Calculated properties

Within HSE06 + SOC, electrons as charge carriers in matlockite (PbClF) is found to have a maximum power factor per unit relaxation time (PF/τ) for Seebeck magnitudes ≥ 100 μV/K at 300 K of 3.0 ×10¹⁰ W/(m K² s).

Within r2SCAN + SOC, electrons as charge carriers in AlSiTe₃ [P-31m] is found to have a maximum power factor per unit relaxation time (PF/τ) for Seebeck magnitudes ≥ 100 μV/K at 300 K of 12 ×10¹⁰ W/(m K² s).

Holes in GaGeAsSe [P3m1] was studied in r2SCAN + SOC (remark: The undoped crystal's own electrons and holes change the coefficient by 10 μV/K or more up to 10¹⁸ per cm³ at 900 K, and the second set's often at heavier doping and lower temperature too. Those values hang on the gap, and on giving electrons and holes the same relaxation time. r2SCAN usually makes a gap too narrow. HSE06 gives these bands a gap of 1.10 eV), where its highest power factor normalised by the relaxation time at 300 K equals 4.7 ×10¹⁰ W/(m K² s), its highest power factor normalised by the relaxation time at 600 K equals 12 ×10¹⁰ W/(m K² s) and its highest power factor normalised by the relaxation time at 900 K equals 21 ×10¹⁰ W/(m K² s).

Electrons as charge carriers in minium (Pb₃O₄) was studied in HSE06 + SOC, where its highest power factor normalised by the relaxation time at 300 K equals 2.4 ×10¹⁰ W/(m K² s), its highest power factor normalised by the relaxation time at 600 K equals 6.6 ×10¹⁰ W/(m K² s) and its highest power factor normalised by the relaxation time at 900 K equals 12 ×10¹⁰ W/(m K² s).

Electrons in Hg2Cd2ZnTe5 [I-4m2] was studied in r2SCAN + SOC (remark: The undoped crystal's own electrons and holes change the coefficient by 10 μV/K or more up to 10¹⁸ per cm³ at 600 K and up to 10¹⁸ at 900 K, and the second set's often at heavier doping and lower temperature too. Those values hang on the gap, and on giving electrons and holes the same relaxation time. r2SCAN usually makes a gap too narrow. HSE06 gives these bands a gap of 0.60 eV), where its highest power factor normalised by the relaxation time at 300 K equals 0.70 ×10¹⁰ W/(m K² s), its highest power factor normalised by the relaxation time at 600 K equals 2.0 ×10¹⁰ W/(m K² s) and its highest power factor normalised by the relaxation time at 900 K equals 3.8 ×10¹⁰ W/(m K² s).

Within HSE06 + SOC, electrons as charge carriers in ScMo₂O₇F [P2/c] is found to have a highest power factor normalised by the relaxation time at 300 K of 9.1 ×10¹⁰ W/(m K² s), a highest power factor normalised by the relaxation time at 600 K of 16 ×10¹⁰ W/(m K² s) and a highest power factor normalised by the relaxation time at 900 K of 22 ×10¹⁰ W/(m K² s).

Within r2SCAN + SOC, electrons as charge carriers in WO₃ [P2₁/c] is found to have a highest power factor normalised by the relaxation time at 300 K of 13 ×10¹⁰ W/(m K² s), a highest power factor normalised by the relaxation time at 600 K of 30 ×10¹⁰ W/(m K² s) and a highest power factor normalised by the relaxation time at 900 K of 55 ×10¹⁰ W/(m K² s).

Electrons as charge carriers in Sr₂Ca(BO₃)₂ [C2/m] was studied in HSE06 + SOC, where its highest power factor normalised by the relaxation time at 300 K equals 3.2 ×10¹⁰ W/(m K² s), its highest power factor normalised by the relaxation time at 600 K equals 8.9 ×10¹⁰ W/(m K² s) and its highest power factor normalised by the relaxation time at 900 K equals 16 ×10¹⁰ W/(m K² s).

P-type transport in LiBeSb [P6₃mc] was studied in r2SCAN + SOC (remark: The undoped crystal's own electrons and holes change the coefficient by 10 μV/K or more up to 10¹⁸ per cm³ at 900 K, and the second set's often at heavier doping and lower temperature too. Those values hang on the gap, and on giving electrons and holes the same relaxation time. r2SCAN usually makes a gap too narrow. HSE06 gives these bands a gap of 1.12 eV), where its highest power factor normalised by the relaxation time at 300 K equals 3.9 ×10¹⁰ W/(m K² s), its highest power factor normalised by the relaxation time at 600 K equals 12 ×10¹⁰ W/(m K² s) and its highest power factor normalised by the relaxation time at 900 K equals 22 ×10¹⁰ W/(m K² s).

Within HSE06 + SOC, p-type transport in V₂MoO₈ [Cmm2] is found to have a highest power factor normalised by the relaxation time at 300 K of 13 ×10¹⁰ W/(m K² s), a highest power factor normalised by the relaxation time at 600 K of 25 ×10¹⁰ W/(m K² s) and a highest power factor normalised by the relaxation time at 900 K of 38 ×10¹⁰ W/(m K² s).

Within HSE06 + SOC, electrons as charge carriers in SrBiO₃ [R3] is found to have a highest power factor normalised by the relaxation time at 300 K of 15 ×10¹⁰ W/(m K² s), a highest power factor normalised by the relaxation time at 600 K of 15 ×10¹⁰ W/(m K² s) and a highest power factor normalised by the relaxation time at 900 K of 12 ×10¹⁰ W/(m K² s).

Within HSE06 + SOC, electrons as charge carriers in Y₄Al₄O₁₁ [Pm] is found to have a highest power factor normalised by the relaxation time at 300 K of 7.0 ×10¹⁰ W/(m K² s), a highest power factor normalised by the relaxation time at 600 K of 14 ×10¹⁰ W/(m K² s) and a highest power factor normalised by the relaxation time at 900 K of 19 ×10¹⁰ W/(m K² s).

P-type transport in Ag₂TeF₆ [P4₂/mnm] was studied in r2SCAN + SOC, where its highest power factor normalised by the relaxation time at 300 K equals 13 ×10¹⁰ W/(m K² s), its highest power factor normalised by the relaxation time at 600 K equals 24 ×10¹⁰ W/(m K² s) and its highest power factor normalised by the relaxation time at 900 K equals 32 ×10¹⁰ W/(m K² s).

Within HSE06 + SOC, electrons as charge carriers in In₂SnTe₄ [I-4] is found to have a highest power factor normalised by the relaxation time at 300 K of 16 ×10¹⁰ W/(m K² s), a highest power factor normalised by the relaxation time at 600 K of 33 ×10¹⁰ W/(m K² s) and a highest power factor normalised by the relaxation time at 900 K of 47 ×10¹⁰ W/(m K² s).

Within r2SCAN + SOC, electrons as charge carriers in BaYCuTeSe₂ [Cmcm] (remark: The undoped crystal's own electrons and holes change the coefficient by 10 μV/K or more up to 10¹⁸ per cm³ at 900 K, and the second set's often at heavier doping and lower temperature too. Those values hang on the gap, and on giving electrons and holes the same relaxation time. r2SCAN usually makes a gap too narrow. HSE06 gives these bands a gap of 1.32 eV) is found to have a highest power factor normalised by the relaxation time at 300 K of 4.2 ×10¹⁰ W/(m K² s), a highest power factor normalised by the relaxation time at 600 K of 11 ×10¹⁰ W/(m K² s) and a highest power factor normalised by the relaxation time at 900 K of 20 ×10¹⁰ W/(m K² s).

Within r2SCAN + SOC, holes in β-GaS [P63/mmc] is found to have a highest power factor normalised by the relaxation time at 300 K of 7.8 ×10¹⁰ W/(m K² s).

Within r2SCAN + SOC, electrons as charge carriers in Ga₂Te₂S [Imm2] is found to have a highest power factor normalised by the relaxation time at 300 K of 19 ×10¹⁰ W/(m K² s), a highest power factor normalised by the relaxation time at 600 K of 59 ×10¹⁰ W/(m K² s) and a highest power factor normalised by the relaxation time at 900 K of 100 ×10¹⁰ W/(m K² s).

Electrons as charge carriers in CaO₂ [C2/c] was studied in HSE06 + SOC, where its highest power factor normalised by the relaxation time at 300 K equals 17 ×10¹⁰ W/(m K² s), its highest power factor normalised by the relaxation time at 600 K equals 39 ×10¹⁰ W/(m K² s) and its highest power factor normalised by the relaxation time at 900 K equals 57 ×10¹⁰ W/(m K² s).

Within HSE06 + SOC, electrons in CdBeTe2 [Cm] is found to have a highest power factor normalised by the relaxation time at 300 K of 17 ×10¹⁰ W/(m K² s), a highest power factor normalised by the relaxation time at 600 K of 53 ×10¹⁰ W/(m K² s) and a highest power factor normalised by the relaxation time at 900 K of 93 ×10¹⁰ W/(m K² s).

Within r2SCAN + SOC, p-type transport in MgNb₂O₆ [P4₂/mnm] is found to have a highest power factor normalised by the relaxation time at 300 K of 5.9 ×10¹⁰ W/(m K² s), a highest power factor normalised by the relaxation time at 600 K of 15 ×10¹⁰ W/(m K² s) and a highest power factor normalised by the relaxation time at 900 K of 26 ×10¹⁰ W/(m K² s).

Within r2SCAN + SOC, electrons in SrC2O4·H2O [P-1] is found to have a highest power factor normalised by the relaxation time at 300 K of 7.8 ×10¹⁰ W/(m K² s), a highest power factor normalised by the relaxation time at 600 K of 9.1 ×10¹⁰ W/(m K² s) and a highest power factor normalised by the relaxation time at 900 K of 8.1 ×10¹⁰ W/(m K² s).

P-type transport in Zn₂Ti₃O₈ [P4₃32] was studied in HSE06 + SOC, where its highest power factor normalised by the relaxation time at 300 K equals 13 ×10¹⁰ W/(m K² s).

Within r2SCAN + SOC, electrons as charge carriers in Cu₂BeSiTe₄ [I-42m] (remark: The undoped crystal's own electrons and holes change the coefficient by 10 μV/K or more up to 10¹⁸ per cm³ at 300 K, up to 10¹⁹ at 600 K and up to 10²⁰ at 900 K, and the second set's often at heavier doping and lower temperature too. Those values hang on the gap, and on giving electrons and holes the same relaxation time. r2SCAN usually makes a gap too narrow. HSE06 gives these bands a gap of 0.64 eV) is found to have a maximum power factor per unit relaxation time (PF/τ) for Seebeck magnitudes ≥ 100 μV/K at 300 K of 4.3 ×10¹⁰ W/(m K² s) and a maximum power factor per unit relaxation time (PF/τ) for Seebeck magnitudes ≥ 100 μV/K at 600 K of 17 ×10¹⁰ W/(m K² s).

Electrons as charge carriers in Li₅TaO₅ [C2/m] was studied in r2SCAN + SOC, where its highest power factor normalised by the relaxation time at 300 K equals 19 ×10¹⁰ W/(m K² s), its highest power factor normalised by the relaxation time at 600 K equals 37 ×10¹⁰ W/(m K² s) and its highest power factor normalised by the relaxation time at 900 K equals 54 ×10¹⁰ W/(m K² s).